DFT results

HfZrBi (Pnma) was studied in DFT (PBEsol), where its DOS near EF (about ±0.4 eV) equals 0.786 states/eV per atom. Within r2SCAN+rVV10, monoclinic KScBr4 (C2/c, monoclinic) is found to have a Bader volume averaged over K sites of 22.2 Å³, a Bader volume averaged over Sc sites of 10.6 Å³ and a Bader volume averaged over Br sites of 38.7 Å³. monoclinic SrAl2Br8 (P2/c, monoclinic) was studied in HSE06 hybrid DFT, where its computed band-gap energy equals 5.26 eV. rhombohedral MgCaO2 (R-3m, rhombohedral) was studied in DFT-LDA, where its low-frequency dielectric constant equals 12.9. Within r2SCAN meta-GGA, Ba2CuO2Br (R-3m) is found to have a non-SOC r2SCAN band gap of 2.54 eV. Within r2SCAN+rVV10, La4GeSbS2 (P2/m) is found to have a La 5d orbital occupancy per atom of 2.0, a La 4f orbital occupancy per atom of 0.2, a band center ε_4f − EF of occupied La states of -1.98 eV, a Ge 4s orbital occupancy per atom of 1.4, a band center ε_4s − EF of occupied Ge states of -7.51 eV and a Ge 4p orbital occupancy per atom of 3.0. Mn2GeI6 (P-31m) was studied in r2SCAN+U+rVV10, where its total magnetic moment per atom equals 0.00 Bohr magnetons per atom. V2Mo3 (R-3m) was studied in DFT (PBEsol), where its E_form equals -0.13 eV atom⁻¹. Within r2SCAN meta-GGA, monoclinic BaBiAs (P21/m, monoclinic) is found to have a computed band-gap energy of 0.00 eV. Pm-3n Mo3Si(111) on Pbam Pb3O4(110) was studied in r2SCAN+rVV10 with HSE06 band edges (remark: this method failed a lab check: a barrier's change between two metals on one substrate), where its barrier height ΦBn equals 0.356 eV and its barrier height ΦBp equals 1.39 eV. IrRuZnGa (F-43m) (-1% biaxial strain in the (110) plane) was studied in DFT (PBEsol), where its atomic volume equals 13.3 Å^3/atom. tetragonal EuRu2Si2(001) (I4/mmm, tetragonal) (Eu-terminated, with Si beneath) was studied in r2SCAN meta-GGA, where its E_vac − EF equals 2.41 eV. Within HSE06 hybrid DFT, Cu2ZnPbSe3Te (Cm) is found to have a computed band-gap energy of 0.00 eV. In3Ga3As2P4 (Pmm2) was studied in PET-OMAD-S (machine-learned potential), where its lowest zone-center optical phonon frequency (negative if imaginary) equals 42.38 1/cm, its average κL at 300 K equals 16.24 W/m·K and its isotopically pure lattice thermal conductivity κ_pure at 300 K, averaged over x, y and z equals 16.40 W/m·K. The (010) surface of InGaAl3Sb5 (Cm) (4.4 Å film) was studied in DFT (PBEsol), where its CBM depth below vacuum equals 3.76 eV. Y2Pd4P3 (I-4m2) was studied in r2SCAN meta-GGA, where its DOS at the Fermi level equals 0.20 per eV per atom. cubic CdZn3Te4 (P-43m, cubic) was studied in r2SCAN meta-GGA, where its NLO coefficient d_powder equals 48.2 pm/V, its maximum SHG coefficient d for parallel pump and harmonic polarizations equals 65.8 pm/V, its refr. index equals 2.789 and its nonlinear optical Miller delta δM equals 0.155 pm/V. Within SevenNet-l3i5 (machine-learned potential), tetragonal RuNiCuAl2 (I4mm, tetragonal) is found to have an E_form of -0.52 eV atom⁻¹. monoclinic Mn3Au7 (C2/m, monoclinic) was studied in r2SCAN meta-GGA, where its resistivity–mean free path product along the worst axis equals 20.1 ×10⁻¹⁶ Ω m². orthorhombic ZrTi2N3 (Immm, orthorhombic) was studied in r2SCAN meta-GGA, where its stiffness coefficient c44 equals 144 GPa, its stiffness coefficient c55 equals 212 GPa and its stiffness coefficient c66 equals 153 GPa. Within r2SCAN meta-GGA, rhombohedral TaV2C2 (R-3m, rhombohedral) is found to have an imaginary part of the interband dielectric function at 3 eV of 15 and an imaginary part of the interband dielectric function at 5 eV of 11. orthorhombic MgCdZnHgS4 (Pmm2, orthorhombic) was studied in PBEsol+D3(BJ), where its lowest zone-center optical phonon frequency (negative if imaginary) equals 24.46 1/cm. Within r2SCAN meta-GGA, hexagonal RuNb3S6 (P6322, hexagonal) is found to have a computed band-gap energy of 0.00 eV. Within r2SCAN+rVV10, orthorhombic MgHfSe3 (Cmc21, orthorhombic) (remark: elastically unstable) is found to have a crystal density of 5.98 g/cm³.